formula & space group & method & result \\
\hline
triclinic C$_{9}$H$_{10}$NO$_{12}$Pr & P$\bar{1}$ & r²SCAN+rVV10 & field gradient Vzz (N) -8.54 ×10²¹ V/m²; field gradient's asymmetry (N) 0.27; quadrupole coupling size (N) 4.22 MHz; highest NQR line (N) 3.45 MHz \\
tetragonal Mo$_{8}$Ti & I4/mmm & r2SCAN & field gradient Vzz (Ti) -0.57 ×10²¹ V/m²; field gradient's asymmetry (Ti) 0.00; quadrupole coupling size (Ti) 3.38 MHz; highest NQR line (Ti) 0.725 MHz \\
CdFe2Br8 & C2/m & r²SCAN+U+rVV10 & field gradient Vzz (Cd) 2.19 ×10²¹ V/m²; field gradient's asymmetry (Cd) 0.79; field gradient Vzz (Fe) -4.07 ×10²¹ V/m²; field gradient's asymmetry (Fe) 0.53 \\
KRe4O8F13 & C2 & r²SCAN+rVV10 & field gradient Vzz (K) -0.48 ×10²¹ V/m²; field gradient's asymmetry (K) 0.76; quadrupole coupling size (K) 0.694 MHz; highest NQR line (K) 0.379 MHz \\
zeolite Li-ABW (LiAlSiO$_{4}$·H$_{2}$O) & - & r2SCAN & field gradient Vzz (Li) 0.039 ×10²¹ V/m²; field gradient's asymmetry (Li) 0.26; quadrupole coupling size (Li) 0.038 MHz; highest NQR line (Li) 0.019 MHz; field gradient Vzz (Al) -0.72 ×10²¹ V/m²; field gradient's asymmetry (Al) 0.38 \\
MgIr2Al3 & Cmmm & r2SCAN & field gradient Vzz (Mg) 4.23 ×10²¹ V/m²; field gradient's asymmetry (Mg) 0.50; quadrupole coupling size (Mg) 20.3 MHz; highest NQR line (Mg) 5.85 MHz \\
La2CoNi3As4 & P-4m2 & r2SCAN & field gradient Vzz (La) -0.62 ×10²¹ V/m²; field gradient's asymmetry (La) 0.50; quadrupole coupling size (La) 3.10 MHz; highest NQR line (La) 0.646 MHz; field gradient Vzz (Co) -4.96 ×10²¹ V/m²; field gradient's asymmetry (Co) 0.00 \\
rhombohedral HfPa$_{3}$Li$_{4}$Se$_{8}$ & R$\bar{3}$m & r2SCAN & field gradient Vzz (Hf) -2.89 ×10²¹ V/m²; field gradient's asymmetry (Hf) 0.00; quadrupole coupling size (Hf) 235 MHz; highest NQR line (Hf) 50.4 MHz \\
monoclinic ScAg$_{2}$LiF$_{6}$ & P2$_{1}$/c & r2SCAN & field gradient Vzz (Sc) 0.26 ×10²¹ V/m²; field gradient's asymmetry (Sc) 0.88; quadrupole coupling size (Sc) 1.37 MHz; highest NQR line (Sc) 0.270 MHz \\
orthorhombic Gd$_{3}$SbO$_{7}$ & Cmcm & r2SCAN & field gradient Vzz (Sb) 13.4 ×10²¹ V/m²; field gradient's asymmetry (Sb) 0.32; quadrupole coupling size (Sb) 175 MHz; highest NQR line (Sb) 51.6 MHz \\
RbUOsO6 & Imma & r2SCAN & field gradient Vzz (Rb) 0.35 ×10²¹ V/m²; quadrupole coupling size (Rb) 1.11 MHz; highest NQR line (Rb) 0.564 MHz \\
trigonal Na$_{8}$Rb$_{3}$Cs & P3m1 & r2SCAN & field gradient Vzz (Cs) -0.74 ×10²¹ V/m²; field gradient's asymmetry (Cs) 0.00; quadrupole coupling size (Cs) 0.061 MHz; highest NQR line (Cs) 0.013 MHz \\